| Compound | Space group | Case | Functional | E_ads(Cl) from HSE06 [eV] |
|---|---|---|---|---|
| Ti4CN3 | R-3m, no. 166 | (01-18) face | the study of adsorption in HSE06 (starting from r2SCAN's structures) | -1.534 |